r2SCAN meta-GGA gives Sr2MgRhO6 in I4/m a maximum local spin magnetic moment μ_spin within a sphere of 1.21 μB and an energy difference E_non-AM − E_AM between the most stable non-altermagnetic and altermagnetic orders of -2.2 meV per magnetic atom.

r2SCAN meta-GGA predicts that TiTa2Mo6 in P-31m has an imaginary part of the interband dielectric function at 3 eV of 23 and an imaginary part of the interband dielectric function at 5 eV of 18.

r2SCAN + spin-orbit coupling gives Rb3Cd2SnF9 in P-3m1 a spin splitting of the valence band of 0.00 meV, a k-linear spin-splitting coefficient of the valence band of 0.00 eV Å, a conduction-band spin splitting of 0.00 meV and a conduction band spin splitting parameter α_c of 0.00 eV Å.

r2SCAN+SOC predicts that BaPt3B2 in P6/mmm (keeping the BaRh3B2 lattice) has a theoretical band gap E_g of 0.0 eV.